Compound; Symmetry; Method; Remark; Volume of the unit cell (Z = 4) [Å³]
Mn8N (manganese nitride); Fm-3m; DFT (PBEsol); doubtful; 363.1